triclinic Cu6La4MnS10 (No. 2)
functional: r²SCAN
net moment per formula unit: 0.00 μB

AgAlCl4 (I-4)
functional: r²SCAN
magnetic moment: 0.00 μB per formula unit

monoclinic In2O9Y4 (No. 14)
functional: r²SCAN
total spin moment: 0.00 μB/formula unit

monoclinic YAM
functional: r²SCAN
total magnetic moment: 0.00 μB per formula unit

monoclinic Co2Ni3Pt2 (No. 8)
functional: GGA-PBEsol
remark: another spin order may be lower
total magnetic moment per formula unit: 6.29 μB

tetragonal samarium oxybromide (No. 129)
functional: rev-vdW-DF2
remark: 4f moments left out
net moment per formula unit: 0.00 μB

trigonal CoFeSe (No. 164)
functional: LDA (VWN)
remark: another spin order may be lower
magnetic moment: 3.69 μB/formula unit

orthorhombic Br4Li2Mn (No. 65)
functional: r2SCAN+U+rVV10
total magnetic moment per formula unit: 0.00 μB